Simulation summary

Within r2SCAN+U+rVV10, NiBr$_{3}$ (R$\bar{3}$) is found to have a formation energy of -0.34 eV atom⁻¹.
Within HSE06, ordered CaTe$_{0.2}$Se$_{0.8}$ (I4/m) is found to have a computed VBM–CBM gap of 2.78 eV.